Computed values

MgN₂Sn [Pna2₁, #33] was studied in r2SCAN+rVV10, where its unit cell volume (16 atoms) equals 221.3 Å³ and its volume per atom equals 13.83 Å³.
Within r2SCAN+rVV10, Cl₅Na₄Tl [I4/m, #87] is found to have a unit cell volume (Z = 2) of 483.8 Å³ and a volume per atom of 24.19 Å³.
Within PBEsol, MoPtZn [P4mm, #99] is found to have a unit cell volume of 87.06 Å³ and a number of atoms in the cell of 6.
Bi2Si3O9 [P63/m] was studied in r2SCAN, where its unit cell volume equals 385.8 Å³ and its number of atoms in the cell equals 28.
CaHfO₆Sc₂ [R3, #146] was studied in r2SCAN, where its unit cell volume (hexagonal axes, 30 atoms) equals 372.0 Å³.
Within PET-OMAD-S (machine-learned potential), GeO₄Zr [Cmmm, #65] is found to have a unit cell volume of 133.2 Å³ and a number of atoms in the cell of 12.
BCa₂InPd₆ [C2/m, #12] was studied in r2SCAN, where its unit cell volume equals 376.8 Å³, its number of formula units Z equals 2 and its volume per atom equals 18.84 Å³.
Within PBEsol, AgCuIn2Bi2 [F222] is found to have a unit cell volume (24 atoms) of 548.4 Å³.
Within PBE, B₂Lu₄O₉ [P1, #1] is found to have a unit cell volume (15 atoms) of 185.1 Å³ and a volume per atom of 12.34 Å³.
Within HSE06, HgZn3Se4 [P-43m] is found to have a unit cell volume of 196.9 Å³ and a number of formula units Z of 1.
Within r2SCAN, NbNi₅Pt₆ [Cmmm, #65] is found to have a unit cell volume (Z = 2) of 326.6 Å³ and a volume per atom of 13.61 Å³.
Within optB88-vdW, CoSi [Pnma, #62] is found to have a unit cell volume of 94.06 Å³ and a number of formula units Z of 4.
Cr₃La [I4/mmm, #139] was studied in r2SCAN, where its unit cell volume equals 1646 Å³ and its number of formula units Z equals 20.
Within r2SCAN+rVV10, GeS₃ [P2₁/m, #11] is found to have a unit cell volume (8 atoms) of 179.8 Å³.
Within HSE06, Ir6Pt [C2/m] is found to have a unit cell volume of 197.9 Å³ and a number of atoms in the cell of 14.
B₂CoTa [Pnma, #62] was studied in PBE, where its unit cell volume equals 153.0 Å³ and its number of atoms in the cell equals 16.